compound & space group & functional & result \\
\hline
ErPrK2Se4 & P2/m, #10 & r2SCAN+rVV10 & electron effective mass along the b axis 0.43 m_e; CB effective mass me* at 9° from the a* direction 0.53 m_e; effective electron mass at 9° to the c direction 0.81 m_e \\
Cd5GeCl12 & C2/m, #12 & r2SCAN+rVV10 & electron mass parallel to the a-axis 0.49 m_e; electron effective mass along the b axis 0.49 m_e; out-of-plane (⊥ ab) electron effective mass m* 0.80 m_e \\
Al3Te3I & Pnma, #62 & r2SCAN+rVV10 & electron effective mass along the b axis 0.19 m_e; electron mass parallel to the a-axis 0.71 m_e; me* along c 1.1 m_e \\
UTl5S5 & C2/m, #12 & r2SCAN+rVV10 & electron effective mass along the b axis 1.5 m_e; electron mass parallel to the a-axis 8.4 m_e; out-of-plane (⊥ ab) electron effective mass m* 32 m_e \\
FeMgF4 & P-1, #2 & r2SCAN+U & effective electron mass at 18° to the c direction 25 m_e; electron effective mass me* (11° off the b-axis) 27 m_e; CB effective mass me* at 11° from the a* direction 34 m_e \\
CsNdP4O12 & P21/c & DFT-r2SCAN & effective electron mass at 6° to the c direction 0.62 m_e; electron effective mass along the b axis 0.64 m_e; CB effective mass me* at 6° from the a* direction 0.68 m_e \\
Ti2Li3NaO6 & C2/m, #12 & DFT-r2SCAN & electron effective mass me* at 4° from a 1.9 m_e; electron effective mass along the b axis 3.2 m_e; electron effective mass at 4° from the normal to the ab plane 5.0 m_e \\
Ag2CeFr2Te4 & C2/m, #12 & r2SCAN+rVV10 & electron effective mass along the b axis 9.3 m_e \\
NaAuS & Ccce & DFT-r2SCAN & electron mass parallel to the a-axis 0.48 m_e; electron effective mass along the b axis 0.76 m_e; me* along c 0.79 m_e \\
Sr2CuO2I2 & I4/mmm & r2SCAN+rVV10 & in-plane electron effective mass m*ab 0.75 m_e \\
C5H5BBrF4N & C2/c, #15 & r2SCAN+rVV10 & electron effective mass me* at 6° from a 1.4 m_e; electron effective mass at 6° from the normal to the ab plane 12 m_e \\
Np3PdCs2O12 & R-3m, #166 & DFT-r2SCAN & in-plane electron effective mass m*ab 9.5 m_e; me* along c 3.7 m_e \\